First-principles data

crystal, symmetry, case, method, remark, result, experimental value
ordered Ba0.6Sr0.4, "R-3m, no. 166", -, DFT-r2SCAN, -, magnetization M 0.00 Bohr magnetons per atom, -
Tl2PdSe2, "Pbam, no. 55", temperature: 300, Boltzmann equation in r²SCAN, -, r2SCAN average phonon linewidth-to-frequency ratio at 300 K 7.5 %; proportion of the phonon thermal conductivity due to interband tunnelling at 300 K in r2SCAN 21 %, -
CrFe2Te4, C2/m, -, MACE-MPA-0 (machine-learned potential), -, isotropic shear modulus μ (Hill approximation) 29.77 GPa; isotropic Young's modulus in the Voigt–Reuss–Hill (VRH) scheme 72.28 GPa; Hill-averaged Poisson ratio 0.214; aggregate compressional wave velocity V_P 3.361 km s⁻¹; v_t (polycrystal) 2.027 km s⁻¹; Debye temperature Θ_D from the average sound velocity 237.9 K, -
TlAgSnBr6, "P-31c, no. 163", -, r²SCAN+rVV10, -, calculated minimum direct band gap 1.30 eV; calculated E_g (with SOC) 1.21 eV, -
ScB2C2, "Pbam, no. 55", -, r²SCAN + spin-orbit coupling, "The undoped crystal's own electrons and holes change the coefficient by 10 μV/K or more up to 10²¹ per cm³ at 300 K, up to 10²¹ at 600 K and up to 10²¹ at 900 K, and the second set's often at heavier doping and lower temperature too. Those values, of which some even have their sign reversed, hang on the overlap, and on giving electrons and holes the same relaxation time. r2SCAN can close a real gap", intrinsic Seebeck coefficient along the a axis at 300 K -1 uV/K; undoped b-axis Seebeck coefficient at 300 K -3 uV/K; undoped b-axis Seebeck coefficient at 600 K -5 uV/K, -
Ba3Sc2Te2O12, "P-4m2, no. 115", -, DFT-r2SCAN, -, magnetization M 0.00 Bohr magnetons per atom, -
TlLuSe2, "R-3m, no. 166", "(10-14) face, outermost layer Se, subsurface TlLu, from the bulk band edges", DFT-HSE06, -, surface ionization energy 4.22 eV, -
LiBaHoTe3, "Cmcm, no. 63", -, r²SCAN+rVV10, -, absolute value of eQV_zz/h at the barium nucleus 12.3 MHz; maximum barium nuclear quadrupole resonance (NQR) frequency 6.24 MHz, -
InAsF6, "R-3, no. 148", negative charge carriers (e⁻), r²SCAN + spin-orbit coupling, -, thermopower S with 1e+18 carriers/cm³ at 300 K -567 uV/K; thermopower S with 1e+19 carriers/cm³ at 300 K -370 uV/K; thermopower S with 1e+20 carriers/cm³ at 300 K -183 uV/K; thermopower S with 1e+21 carriers/cm³ at 300 K -55 uV/K, -
W3Mo3Al2, R32, "neutral W vacancy, 32-atom cell", DFT-HSE06, -, electronic density of states near the Fermi level (within about 0.4 eV) 0.392 states/eV per atom, -
IrSb2O6, "P4_2/mnm, no. 136", -, DFT-r2SCAN, -, cell volume per atom 12.1 Å^3/atom, -
Y5ZrN4F4, "P2/m, no. 10", -, r²SCAN+D4, -, ρ_calc 5.78 g/cm^3; formation energy ΔE_cp relative to the most competing phases 66 meV atom⁻¹; density of states at the Fermi level 0.18 per eV per atom, -
Fe2CoIr, "Fm-3m, no. 225", -, DFT-r2SCAN, -, B_0 215 GPa, -
Pd4Ag5, Immm, -, DFT-PBEsol, -, electronic density of states near the Fermi level (within about 0.2 eV) 0.458 states/eV per atom; isotropic shear modulus μ (Hill approximation) 50.42 GPa; isotropic Young's modulus in the Voigt–Reuss–Hill (VRH) scheme 136.3 GPa; Hill-averaged Poisson ratio 0.352; aggregate compressional wave velocity V_P 4.397 km s⁻¹; v_t (polycrystal) 2.103 km s⁻¹, -
a-Hf2Si2N2O5, -, "P at the Si position, mean over sites", DFT-HSE06, this method missed its lab check in oxides; a learned potential made the glass, "-1 → 0 charge transition level above the valence band top, atoms fixed in the relaxed structure of charge state -1 0.25 eV; vertical trap depth below the conduction band edge for q = -1 → 0 4.17 eV", -
NaSeH, R3m, -, DFT-r2SCAN, -, cell volume per atom 19.3 Å^3/atom, -
"a-SiAlON (22.1 at.% Si, 18.1 at.% Al, 37.1 at.% O and 22.7 at.% N)", -, -, r²SCAN+rVV10, a learned potential made the glass, density d 2.93 g/cm^3, -
B2 MgSc, "Pm-3m, no. 221", -, SCAN, -, electronic density of states near the Fermi level (within about 0.4 eV) 1.017 states/eV per atom, -
inverse spinel magnesium gallate, "Imma, no. 74", -, Boltzmann equation in the hybrid HSE06, -, "proportion of lattice thermal conductivity due to interband phonon tunnelling at 300 K (Boltzmann transport, HSE06) 1.51 %; lattice thermal conductivity anisotropy κ_max/κ_min at 300 K (HSE06) 1.12; HSE06 lattice thermal conductivity along the least conductive direction at 300 K 27.6 W/mK; mean relative phonon linewidth at 300 K (HSE06) 1.1 %; average lattice thermal conductivity at 300 K from the Boltzmann transport equation (HSE06) 28.98 W/mK", "MgGa2O4 (spinel, Fd-3m): thermal conductivity 16.26 W/(m K) (single crystal, 298 K)"
CuAl3As2Se2, P-4m2, "As vacancy, in the growth that favours it most", r²SCAN with HSE06 band edges, further charges may be stable, formation energy at the VBM for charge state +1 3.09 eV; formation energy at the VBM for charge state 0 4.40 eV; formation energy at the VBM for charge state -1 4.99 eV; formation energy at the VBM for charge state -2 6.94 eV; formation energy at the VBM for charge state -3 9.03 eV, -
CrZn4, "I4/m, no. 87", -, DFT-r2SCAN, -, J_s 0.62 T; Fermi-level spin polarization -13 %, -
Y3RhAg2In3, P-62m, -, DFT-r2SCAN, -, ρλ product along the least favorable axis 32.6 ×10⁻¹⁶ Ω m², -
amorphous silicon lanthanum aluminum oxide (Si0.67La0.19Al0.14O1.835), -, -, r²SCAN+rVV10, a learned potential made the glass; this method failed its lab check; its conductivities tend to be low, AF thermal conductivity at 300 K 0.737 W/mK; thermal diffusivity κ/(ρc) at 300 K 0.401 mm²/s, -
Ni3Au5, "Cmmm, no. 65", -, DFT-r2SCAN, -, absolute value of the spin moment μ_S at the Ni site (SOC included) 0.66 μB, -
La8Ag2Ga, C2/m, -, DFT-r2SCAN, -, interband imaginary permittivity ε″ at 3 eV 9.0; interband imaginary permittivity ε″ at 5 eV 3.5, -
Y6B, R-3m, -, DFT-r2SCAN, the magnetic order is undecided, maximum atomic magnetic moment μ_max 0.50 μB; J_s 0.00 T; magnitude of the spin polarisation P at the Fermi energy 0.00 %; E(lowest non-FM order) − E(FM) 0.0 meV per magnetic atom, -
Ba2FeSbS5, "Pnma, no. 62", -, r²SCAN+rVV10, -, r.m.s. amplitude of vibration of antimony parallel to the a axis at 298 K 0.107 angstrom; r.m.s. amplitude of vibration of antimony parallel to the b axis at 298 K 0.115 angstrom; square root of the c-axis mean-square displacement (MSD) of Sb at 298 K 0.111 angstrom; r.m.s. amplitude of vibration of sulfur parallel to the a axis at 298 K 0.111 angstrom; r.m.s. amplitude of vibration of sulfur parallel to the b axis at 298 K 0.112 angstrom; square root of the c-axis mean-square displacement (MSD) of S at 298 K 0.113 angstrom, -
Pd2PtAs, "Cmcm, no. 63", -, DFT-r2SCAN, -, average QTAIM atomic volume of Pd 15.2 Å³; average QTAIM atomic volume of Pt 18.7 Å³; average QTAIM atomic volume of As 13.1 Å³, -
Ru2AgCu3, "Amm2, no. 38", at 3 GPa, DFT-r2SCAN, -, softest optical mode frequency at q = 0 (negative if unstable) 57.73 cm-1, -
Mn2WO5, "C2/c, no. 15", -, r²SCAN+U, -, closest W–O contact distance 1.89 angstrom; closest Mn–O contact distance 2.03 angstrom, -
ZrVSi2O7, "C2, no. 5", -, r²SCAN+U and HSE06, -, elastic stiffness C44 97.9 GPa; elastic stiffness C55 94.9 GPa; elastic stiffness C66 68.5 GPa; elastic stiffness C15 -14.1 GPa; elastic stiffness C25 36.9 GPa; elastic stiffness C35 16.2 GPa, -
film of PtSc on HfO2, -, -, DFT-r2SCAN, a learned potential made the glass; this method failed a lab check: effective work function on HfO₂, effective metal work function 3.50 eV, -